| Crystal | Space group | System | experiment | Method | Remark | Result |
|---|---|---|---|---|---|---|
| Sr3Ni2O6 | I4/mmm, No. 139 | - | - | r²SCAN+U | - | calculated E_gap 0.00 eV |
| Ca2Pt4InGe3 | P-4m2 | - | - | r2SCAN meta-GGA | - | 5d-projected electron count per Pt site in the occupied bands 9.1; normalized first moment of the occupied Pt 5d projected density of states about E_F -3.74 eV; 5s-projected electron count per In site in the occupied bands 1.2; normalized first moment of the occupied In 5s projected density of states about E_F -6.16 eV; 5p-projected electron count per In site in the occupied bands 2.2; normalized first moment of the occupied In 5p projected density of states about E_F -3.83 eV |
| SrUCl6 | R-3, No. 148 | - | - | r²SCAN+U | - | depth of the opposite-spin VBM below the overall VBM 1.39 eV; width of the fully spin-polarized energy window above the CBM 0.91 eV |
| Sc4BiP2 | Cmcm, No. 63 | - | - | r2SCAN meta-GGA | - | volume-normalized absorption cross section of a small nanosphere in water (400–700 nm) 12 μm²/μm³; volume-normalized absorption cross section of a small nanosphere in water (700–1350 nm) 7.8 μm²/μm³ |
| Sr4O3F2 | C2/m, No. 12 | - | - | r2SCAN meta-GGA | - | ε_inf 2.80; ionic part of the relative permittivity 7.04; refractive index n 1.67; birefringence 0.070; reflectance in the transparent region below the gap 0.064; α_el 15.3 Å³ per formula unit |
| Ca3MgSe4 | P4/mmm, No. 123 | - | - | r²SCAN+rVV10 | - | E(VB) − E(VB−1) 0.00 eV |
| LaAsO3 | P21/m, No. 11 | - | - | HSE06 hybrid DFT | - | calculated E_gap 3.97 eV |
| Fm-3m MgS(100) on Pnma Sr2Si(001) | - | - | - | r²SCAN+rVV10 with HSE06 band edges | - | valence band discontinuity ΔE_v (positive if higher in MgS) -2.35 eV; conduction band discontinuity ΔE_c (positive if higher in MgS) 0.690 eV |
| LaRhTeO6 | P-31c, No. 163 | - | - | r2SCAN meta-GGA | without LO-TO splitting | highest-frequency Γ mode without LO–TO splitting 700 cm^-1 |
| stannite Cu2CdGeTe4 | - | pressurized to 2 GPa | Cu2CdGeTe4 (tetragonal, I-42m) at ambient pressure: a = 6.114 Å (XRD), density = 6.05 g/cm³ | r2SCAN meta-GGA | - | unit-cell edge length a 6.112 Å; c-axis lattice parameter 11.84 Å; crystallographic density D_x 6.175 g/cc; avg. NN distance r_NN 2.582 Å; shortest Cd–X distance (X in the first shell) 2.805 Å; longest Cd–X distance (X = first-shell neighbor) 2.805 Å |
| Ni3Pt4Ga | I4/mmm, No. 139 | (114) facet | - | DFT-LDA | - | γ_surf 2.03 J/m² |
| LaMgON | Pmc21, No. 26 | - | - | r2SCAN meta-GGA | - | electron band mass 0.40 m0 |
| Rb2SbBr5 | I4mm | - | - | HSE06 hybrid DFT | - | calculated lowest direct bandgap 3.69 eV; calculated energy gap including spin-orbit interaction 3.33 eV |
| Cd2B2O5 | P-1 | interstitial O | - | r²SCAN with HSE06 band edges | - | charge-state transition level (+/0) referenced to the VBM 0.94 eV; donor ionization energy (+/0) 3.42 eV; acceptor ionization energy (0/−) 1.95 eV; charge-state transition level (0/−) under the CBM 2.41 eV; charge-state transition level (−/2−) referenced to the VBM 1.96 eV; charge-state transition level (−/2−) under the CBM 2.40 eV |
| Ba2FePbO6 | Fm-3m, No. 225 | - | - | r2SCAN meta-GGA | not the ground state | atomic volume 13.9 Å³/atom |
| K2NaBP2 | C2/m | (10-1) surface | - | HSE06, as a correction to r²SCAN+rVV10 | about 0.6 eV less on a face of like energy | surface ionization potential from the HSE06 hybrid functional 3.50 eV; surface HSE06 electron affinity 0.92 eV |